{"compound": "monoclinic Br1 Sb1 Sr1", "space_group": "C2/m", "system": "temperature: 300", "method": "r²SCAN+rVV10", "fractional four-phonon contribution to the inverse lifetime of heat-carrying phonons at 300 K from Boltzmann transport theory at the r2SCAN level [%]": 15.9, "phonon mean free path at 50% cumulative lattice thermal conductivity at 300 K (BTE, r2SCAN) [nm]": 8.6}